DFT results

According to r2SCAN+D4, NOBrF6 (space group P1) has a total magnetic moment per atom of 0.00 Bohr magnetons per atom.

According to DFT-r2SCAN, cubic CoS (space group Fm-3m, no. 225) has a total magnetic moment per atom of 0.00 Bohr magnetons per atom.

According to DFT-r2SCAN, orthorhombic Mn4InAl3 (space group Pmmm, no. 47) has a total magnetic moment per atom of 0.00 Bohr magnetons per atom.

According to r2SCAN+rVV10, trigonal Ag2PdCl6 (space group P-31m, no. 162) has a total magnetic moment per atom of 0.00 Bohr magnetons per atom.

According to DFT-PBE, Cs3Bi (space group Cmcm) has a total magnetic moment per atom of 0.00 Bohr magnetons per atom.

At the DFT-r2SCAN level, tetragonal LiSrBi2Br (space group I4/mmm, no. 139) shows a total magnetic moment per atom of 0.00 Bohr magnetons per atom.

At the r2SCAN+U level, triclinic Cd2CoFeO6 (space group P-1, no. 2) shows a total magnetic moment per atom of 0.70 Bohr magnetons per atom.

According to DFT-r2SCAN, tetragonal Li3MgAu2In2 (space group P-4m2, no. 115) has a total magnetic moment per atom of 0.00 Bohr magnetons per atom.

At the r2SCAN+rVV10 level, monoclinic HoScO2Br2 (space group P2/c, no. 13) (remark: 4f moments left out) shows a total magnetic moment per atom of 0.00 Bohr magnetons per atom.

According to DFT-PBE, CsB2F7 (space group Fmm2) has a total magnetic moment per atom of 0.00 Bohr magnetons per atom.

At the DFT-r2SCAN level, alpha-LiFeO2-type LiInO2 shows a total magnetic moment per atom of 0.00 Bohr magnetons per atom.

At the DFT-r2SCAN level, orthorhombic La3Sb (space group Cmcm, no. 63) shows a total magnetic moment per atom of 0.13 Bohr magnetons per atom.